Computed values

Ag1 Ru3 in Pm-3m, no. 221 / DFT-LDA (remark: doubtful) / volume of the unit cell (Z = 1) 55.47 Å³ / volume per atom 13.87 Å³
Si3 Sr1 Zn1 in I4mm, no. 107 / GGA-PBEsol / unit cell volume 188.5 Å³ / number of formula units Z 2 / volume per atom 18.85 Å³
Co3 Cu1 Pt4 in P4/mmm, no. 123 / MACE-MPA-0 (machine-learned potential) / cell volume V (Z = 1) 108.8 Å³ / volume per atom 13.60 Å³
WGeSi in I4mm / r²SCAN / cell volume 85.32 Å³ / number of formula units Z 2
ZrIr2SSe5 in Cm / r²SCAN+rVV10 / unit cell volume (Z = 2) 385.8 Å³ / volume per atom 21.43 Å³
P1 Sb1 Sn1 Zn1 in I212121, no. 24 / MACE-MPA-0+D3(BJ) (machine-learned potential) / unit cell volume (Z = 4) 421.2 Å³
As1 Ga4 N1 P2 in Amm2, no. 38 / r²SCAN / cell volume (16 atoms) 295.2 Å³
N1 Nb4 O3 in Pm-3m, no. 221 / r²SCAN / volume of the unit cell (8 atoms) 88.48 Å³ / volume per atom 11.06 Å³